## orthorhombic scandium selenide (Sc3Se) in Cmcm
HSE06 results
volume of the unit cell (Z = 4): 341.3 Å³
volume per atom: 21.33 Å³

## Ti4CrN5 in I4/m
SevenNet-l3i5 (machine-learned potential) results
cell volume V: 189.5 Å³
number of formula units Z: 2

## β-manganous sulfide in F-43m
r2SCANh results
volume of the unit cell: 174.2 Å³
number of formula units Z: 4
volume per atom: 21.77 Å³

## PtAsS in Pmn21
PBEsol results
cell volume V: 108.6 Å³
number of atoms in the cell: 6